Computed values

At the r2SCAN meta-GGA level, DyAsSe (space group Pnma) (at a temperature of 600 K) shows a v$_{median}$ of heat carriers along the axis of smallest κ of 1.6 km s⁻¹ and a κ-weighted median phonon lifetime for transport along the least conductive direction of 5.9 ps. At the r2SCAN+U level, SrCo$_{4}$O$_{8}$ (space group C2/m) (at a temperature of 600 K) shows a median group velocity v$_{g}$ of the heat carriers in the direction of maximum thermal conductivity of 3.5 km s⁻¹ and a median lifetime of heat-carrying phonons along the direction of highest thermal conductivity of 2.4 ps. According to r2SCAN+rVV10, MoTe2 (space group P21/m) (at 600 K) has a median group velocity v$_{g}$ of the heat carriers in the direction of maximum thermal conductivity of 2.2 km s⁻¹ and a median lifetime of heat-carrying phonons along the direction of highest thermal conductivity of 12 ps. According to r2SCAN+rVV10, Ba$_{2}$ZnSbP (space group P2$_{1}$/m) (at a temperature of 300 K) has a v$_{median}$ of heat carriers along the axis of smallest κ of 1.1 km s⁻¹ and a κ-weighted median phonon lifetime for transport along the least conductive direction of 12 ps.